crystal  space group  system  functional  remark  limiting barrier from silicon by G0W0 [eV]  barrier for electrons from silicon by G0W0 at the most stable face [eV]
BiScO4  P2/c  (101) surface  band alignment in G0W0 (on r2SCAN's bands)  about 1.3 eV more on a face of like energy  -0.69  -0.69